Simulation summary

orthorhombic NaCrHfO$_4$ (Imma, No. 74) was studied in r2SCAN+U, where its volume of the conventional unit cell equals 345.5 Å³, its number of atoms in the cell equals 28 and its volume per atom equals 12.34 Å³.
Within rev-vdW-DF2, cubic CS$_2$ (Pa-3, No. 205) is found to have a volume of the unit cell (12 atoms) of 311.9 Å³ and a volume per atom of 25.99 Å³.